Simulation summary

| formula | symmetry | system | functional | remark | result |
|---|---|---|---|---|---|
| SnSrLi2TeSe3 | Cm, No. 8 | - | PBEsol | doubtful | static relative permittivity 12.7 |
| Zn2STe | P3m1, No. 156 | - | HSE06 | - | V/N 24.3 Å³ per atom |
| Gd3AlO6 | Cmc21 | - | r2SCAN | - | maximum sphere-projected spin moment 6.86 μB; splitting between spin-up and spin-down bands averaged over the top 1 eV of filled states 0.016 eV; average spin splitting within 1 eV above the conduction band minimum 0.004 eV; min E(other magnetic orders) − min E(altermagnetic orders) 0.0 meV per magnetic atom |
| Al12AuY4 | Im-3m, No. 229 | - | r2SCAN | - | plasma frequency 3.53 eV; rms Fermi velocity ⟨v_F²⟩^(1/2) 5.58 ×10⁵ m/s; ρ0 × λ 23.4 ×10⁻¹⁶ Ω m² |
| CuGaTe2 (110)/Ba2OTe (001) heterojunction | - | - | r²SCAN+rVV10 with HSE06 band edges | - | VBO (CuGaTe2 − Ba2OTe) 0.44 eV; CBO (CuGaTe2 − Ba2OTe) -0.78 eV |
| Ga3CuRh4La2 | P-4m2, No. 115 | - | r2SCAN | - | incompressibility 126 GPa |
| Nb3TaAs2P2 | C2, No. 5 | +4.5% biaxial strain in the (001) plane, other dimensions held | r2SCAN | - | mean density of states in a window of roughly ±0.2 eV centred on EF 0.177 states/eV per atom; strain energy 83.71 meV/atom; average in-plane normal stress (+ tensile, − compressive) 16.16 GPa |
| Mo3Nb8MnO32 | P1, No. 1 | - | r2SCAN | - | formation enthalpy -2.48 eV/atom |
| WSc6O12 | R-3, No. 148 | - | r2SCAN | - | electronic part of the relative permittivity at the r²SCAN level 4.82 |
| WTa2Ti | Fm-3m, No. 225 | - | r2SCAN | - | Bader volume averaged over Ti sites 10.8 Å3; Bader volume averaged over Ta sites 17.6 Å3; Bader volume averaged over W sites 22.3 Å3 |
| Cu2SiTe2S | Cmc21, No. 36 | - | Boltzmann equation in r²SCAN | - | off-diagonal share of the lattice thermal conductivity at 300 K from r2SCAN Boltzmann transport 1.80 %; r2SCAN anisotropy ratio (max/min) of the lattice thermal conductivity κL at 300 K 1.07; lattice thermal conductivity along the least conductive direction at 300 K (r2SCAN) 4.26 W/m·K; mean phonon Γ/ω (r2SCAN, 300 K) 2.0 %; orientation-averaged phonon thermal conductivity at 300 K from r²SCAN Boltzmann transport calculations 4.37 W/m·K |
| InAu3Y | Pmmn, No. 59 | - | r2SCAN | - | ε2 at 3 eV excluding the intraband (Drude) term 8.5; ε2 at 5 eV excluding the intraband (Drude) term 6.7 |